Crystal	Symmetry	Functional	Remark	Bulk over shear modulus	Longitudinal sound speed [km/s]	Transverse sound speed [km/s]	Mean sound speed [km/s]	Debye temperature [K]	Minimum lattice thermal conductivity [W/(m K)]
TbMgNi	Cmcm	DFT-r2SCAN	metallic, and in good metals electrons carry most of the heat	2.12	3.92	2.11	2.35	253	0.59
Zr3RhIr2	Immm	DFT-r2SCAN	metallic, and in good metals electrons carry most of the heat	3.27	4.81	2.24	2.53	285	0.75
lanthanum indate	P63cm, No. 185	DFT-r2SCAN	-	2.63	5.74	2.89	3.24	385	1.0
intermetallic CrBe2	P63/mmc, No. 194	DFT-r2SCAN	-	0.73	9.21	6.41	6.97	980	2.7